We ran MACE-MPA-0 (machine-learned potential) on Ti₂V₂ZnAlC₂ [Imm2] and found that its transverse wave speed cT in a polycrystalline solid is 4.034 km/s and its elastic-constant Debye temperature TD is 568.9 K.
We ran HSE06 hybrid DFT on Ti₄CoCuAl₄ [Amm2] and found that its transverse wave speed cT in a polycrystalline solid is 4.110 km/s and its elastic-constant Debye temperature TD is 554.1 K.